Simulation summary

Sc2Co (space group I4/mcm)
functional: r2SCAN
bulk modulus: 75 GPa

Sc8CuGa2 (space group C2/m)
functional: r2SCAN
bulk modulus: 68 GPa

B31 rhodium germanide
functional: r2SCAN
bulk modulus: 169 GPa

alpha-cesium fluorosulfite
functional: r2SCAN
bulk modulus: 16 GPa

SrPd$_{5}$Sn$_{2}$ (space group Immm, no. 71)
functional: r2SCAN
bulk modulus: 102 GPa

1T-TiSe2 (space group P-3m1)
functional: r2SCAN+rVV10, Reuss's bound, as under hydrostatic pressure
bulk modulus: 31 GPa

Cs$_{2}$CdSiSe$_{4}$ (space group Pca2$_{1}$, no. 29)
functional: r2SCAN+rVV10
bulk modulus: 25 GPa

Sc$_{2}$Pt$_{2}$Al (space group Immm, no. 71)
functional: r2SCAN
bulk modulus: 140 GPa

chalcopyrite-type NaPN$_{2}$
functional: r2SCAN
bulk modulus: 143 GPa

Ca$_{2}$TiPt$_{4}$Ga$_{3}$ (space group P$\bar{4}$m2, no. 115)
functional: r2SCAN
bulk modulus: 121 GPa

BaCrF$_{4}$ (space group I4/mcm, no. 140)
functional: r2SCAN+U
bulk modulus: 61 GPa

Ho3Ni6Si2 (space group Im-3m)
functional: r2SCAN
bulk modulus: 133 GPa

KLiZrF$_{6}$ (space group P312, no. 149)
functional: PET-MAD-S 1.6 (machine-learned potential)
bulk modulus: 30 GPa

Rb2GeB4O9 (space group P21)
functional: r2SCAN
bulk modulus: 40 GPa

Li$_{2}$MgGeSeS$_{3}$ (space group P1, no. 1)
functional: PBEsol
bulk modulus: 39 GPa

Hg$_{2}$GeSiAs$_{4}$ (space group Aem2, no. 39)
functional: PET-OMAD-S (machine-learned potential)
bulk modulus: 60 GPa